Calculated properties

- InAuNiSn [P3m1], -0.75% biaxial strain in the (11-20) plane: r2SCAN+rVV10 atomic volume 19 Å³ per atom
- AsNO [I212121]: PET-OMat-S (machine-learned potential) atomic volume 16 Å³ per atom
- ZrTe$_{2}$ [P6$_{3}$mc]: rVV10 atomic volume 32 Å³ per atom
- LiPd$_{6}$Pt [Fm-3m]: DFT-r2SCAN atomic volume 15 Å³ per atom